orthorhombic SrNbO<sub>3</sub> (100) on an orthorhombic P (010) substrate; r2SCAN+rVV10; closest atomic contact across the interface: 2.50 Å; interface dipole: -2.12 eV
orthorhombic ScAlN<sub>2</sub> (010) [wurtzite (10-10)] on a ferroelectric orthorhombic HfO<sub>2</sub> (100) substrate; r2SCAN+rVV10; work of separation (WoS): 2.14 J m-2; closest atomic contact across the interface: 2.05 Å; interface dipole: -2.22 eV
Cu<sub>2</sub>In<sub>2</sub>Mo<sub>9</sub>Se<sub>11</sub> (C2/c); hybrid DFT (HSE06); theoretical energy gap: 1.25 eV
Ca<sub>4</sub>TeO<sub>3</sub> (Pm-3m); PET-MAD-S 1.6 (machine-learned potential); G<sub>VRH</sub>: 49.66 GPa; VRH-averaged elastic modulus E: 119.7 GPa; frequency of the highest optical mode at Γ in the computed cell: 420.4 cm^-1; VRH Poisson's ratio: 0.205; longitudinal wave speed c<sub>L</sub> in a polycrystal: 6.124 km s⁻¹; polycrystalline transverse sound velocity: 3.731 km s⁻¹
AuS<sub>2</sub>TaO<sub>7</sub> (Cmcm), in the unit cell of AgS<sub>2</sub>TaO<sub>7</sub>; HSE06+D3(BJ); theoretical min. direct gap: 2.924 eV; median optical transition energy: 9.100 eV
ordered PbZr<sub>0.5</sub>Ti<sub>0.5</sub>O<sub>3</sub> (P4mm), mobile electrons; r2SCAN with spin–orbit coupling; thermopower at 600 K for a doping level of 1e+18 cm⁻³: -597 μV/K; thermopower at 600 K for a doping level of 1e+19 cm⁻³: -404 μV/K; thermopower at 600 K for a doping level of 1e+20 cm⁻³: -242 μV/K; thermopower at 600 K for a doping level of 1e+21 cm⁻³: -108 μV/K
WC-type MoP, [1-100] axis strained uniaxially by +2.4%; DFT (LDA); lowest zone-centre optic mode frequency (negative when imaginary): 406.3 cm^-1
Cu2Ga2SeSTe2 (C2); hybrid DFT (HSE06); average nearest-neighbor distance around S (CN = 4): 2.341 Å; average nearest-neighbor distance around Se (CN = 4): 2.488 Å
RbYbO<sub>2</sub> (R-3m), temp. 300 K; DFT (r2SCAN); phonon frequency below which 50% of the heat is carried: 85 cm^-1; phonon frequency below which 90% of the heat is carried: 148 cm^-1
Sr<sub>3</sub>Ga<sub>2</sub>O<sub>6</sub> (I4/mmm), v<sub>O</sub><sup>0</sup>; r2SCAN+rVV10; change in total cell magnetization due to one vacancy: 0.00 μ_B
ZrO2 (Pca21), W on Zr's site; hybrid DFT (HSE06) (remark: further charges may be stable); full width at half maximum of the emission band at 300 K for hole capture at charge +1: 0.66 eV
GaNbSi<sub>22</sub>O<sub>48</sub> (P1); r2SCAN+rVV10; bulk elastic modulus: 41 GPa